First-principles data

CP$_2$Te$_3$Y$_6$ (space group C2/m) by DFT (r2SCAN) → shear modulus μ 53.6 GPa, E-modulus 131 GPa, Poisson's ratio ν 0.23, volumetric mass density 5.53 g/cm^3, bulk modulus −V(∂P/∂V) 79.9 GPa, universal anisotropy factor A$_U$ 0.39
AgZnInTe3 (space group C222) by DFT (r2SCAN) → shear modulus μ 17 GPa, E-modulus 45 GPa
InO$_6$Y$_3$ (space group Ia$\bar{3}$) by DFT (r2SCAN) → shear modulus μ 60 GPa, E-modulus 159 GPa
RuZn$_3$ (space group Pm$\bar{3}$m) by DFT (r2SCAN) → shear modulus μ 68.5 GPa, E-modulus 180 GPa, Poisson's ratio ν 0.31, volumetric mass density 9.24 g/cm^3, bulk modulus −V(∂P/∂V) 160 GPa, universal anisotropy factor A$_U$ 1.1
Al$_6$Ga$_2$Sr (space group P4/mmm) by DFT (r2SCAN) → shear modulus μ 32.8 GPa, E-modulus 85.1 GPa, Poisson's ratio ν 0.30, volumetric mass density 3.82 g/cm^3, bulk modulus −V(∂P/∂V) 70.1 GPa, universal anisotropy factor A$_U$ 0.25
La8ZnGa2 (space group C2/m) by DFT (r2SCAN) → shear modulus μ 9.9 GPa, E-modulus 27.1 GPa, Poisson's ratio ν 0.37, volumetric mass density 6.45 g/cm^3, bulk modulus −V(∂P/∂V) 33.2 GPa, universal anisotropy factor A$_U$ 9.5
La2RhPt (space group P21/m) by DFT (r2SCAN) → shear modulus μ 20.9 GPa, E-modulus 57.8 GPa, Poisson's ratio ν 0.39, volumetric mass density 9.76 g/cm^3, bulk modulus −V(∂P/∂V) 82.9 GPa, universal anisotropy factor A$_U$ 0.87
HfInZr (space group I4mm) by DFT (r2SCAN) → shear modulus μ 31.6 GPa, E-modulus 86.4 GPa, Poisson's ratio ν 0.37, volumetric mass density 9.51 g/cm^3, bulk modulus −V(∂P/∂V) 109 GPa, universal anisotropy factor A$_U$ 45
Al$_4$Ga$_2$O$_9$ (space group P$\bar{3}$c1) by DFT (r2SCAN) → shear modulus μ 140 GPa, E-modulus 354 GPa
AlB$_6$GdNO$_{17}$Sr$_5$Y (space group P1) by DFT (r2SCAN) → shear modulus μ 48 GPa, E-modulus 123 GPa
AgNbS$_2$ (space group P6$_3$/mmc) by DFT (r2SCAN) → shear modulus μ 34.4 GPa, E-modulus 92.5 GPa, Poisson's ratio ν 0.34, volumetric mass density 5.75 g/cm^3, bulk modulus −V(∂P/∂V) 93.1 GPa, universal anisotropy factor A$_U$ 5.9
Rb2HgSnSe4 (space group I-42m) by DFT (r2SCAN) → shear modulus μ 12 GPa, E-modulus 30 GPa
CaMnZnP (space group P4/nmm) by DFT (r2SCAN) → shear modulus μ 23.0 GPa, E-modulus 59.8 GPa, Poisson's ratio ν 0.30, volumetric mass density 3.96 g/cm^3, bulk modulus −V(∂P/∂V) 49.4 GPa, universal anisotropy factor A$_U$ 0.92
LuTiN2 (space group R-3m) by DFT (r2SCAN) → shear modulus μ 175 GPa, E-modulus 421 GPa
B$_2$Mn$_2$Sc (space group I4/mmm) by DFT (r2SCAN) → shear modulus μ 121 GPa, E-modulus 283 GPa
TaWB2 (space group Amm2) by DFT (r2SCAN) → shear modulus μ 216 GPa, E-modulus 532 GPa
Hf2NiGe (space group P21/m) by DFT (r2SCAN) → shear modulus μ 78.2 GPa, E-modulus 201 GPa, Poisson's ratio ν 0.28, volumetric mass density 11.7 g/cm^3, bulk modulus −V(∂P/∂V) 152 GPa, universal anisotropy factor A$_U$ 1.1
MnO$_{24}$P$_6$Sb$_3$ (space group P1) by r2SCAN+U → shear modulus μ 38.2 GPa, E-modulus 97.3 GPa, Poisson's ratio ν 0.27, volumetric mass density 3.71 g/cm^3, bulk modulus −V(∂P/∂V) 71.5 GPa, universal anisotropy factor A$_U$ 0.82
Be2TeSe (space group P-4m2) by DFT (r2SCAN) → shear modulus μ 48.5 GPa, E-modulus 118 GPa, Poisson's ratio ν 0.21, volumetric mass density 4.69 g/cm^3, bulk modulus −V(∂P/∂V) 67.7 GPa, universal anisotropy factor A$_U$ 0.33
LaTe2S (space group I41/amd) by r2SCAN+rVV10 → shear modulus μ 26 GPa, E-modulus 65 GPa
C$_6$H$_{10}$Cu$_4$I$_4$N$_8$S$_2$ (space group P$\bar{1}$) by r2SCAN+rVV10 → shear modulus μ 8.5 GPa, E-modulus 21.8 GPa, Poisson's ratio ν 0.29, volumetric mass density 3.47 g/cm^3, bulk modulus −V(∂P/∂V) 15.7 GPa, universal anisotropy factor A$_U$ 2.4
CaY3Mn4O12 (space group Pm) by r2SCAN+U → shear modulus μ 71.2 GPa, E-modulus 189 GPa, Poisson's ratio ν 0.32, volumetric mass density 5.39 g/cm^3, bulk modulus −V(∂P/∂V) 179 GPa, universal anisotropy factor A$_U$ 0.51
O$_3$PbTi (space group R$\bar{3}$c) by DFT (r2SCAN) → shear modulus μ 88.2 GPa, E-modulus 229 GPa, Poisson's ratio ν 0.30, volumetric mass density 8.26 g/cm^3, bulk modulus −V(∂P/∂V) 192 GPa, universal anisotropy factor A$_U$ 0.26; vs expt.: O3PbTi (P4mm): Young's modulus 81 GPa (298 K); O3PbTi (perovskite, P4mm): Poisson's ratio 0.2 (ceramic, approximate); O3PbTi (tetragonal perovskite, P4mm): bulk modulus 85.7 GPa (X-ray diffraction); O3PbTi (tetragonal, P4mm): density 7.95 g/cm³ (single crystal, 293 K)
CuS$_3$SnY (space group Ama2) by DFT (r2SCAN) → shear modulus μ 23.0 GPa, E-modulus 58.7 GPa, Poisson's ratio ν 0.27, volumetric mass density 4.61 g/cm^3, bulk modulus −V(∂P/∂V) 43.2 GPa, universal anisotropy factor A$_U$ 1.2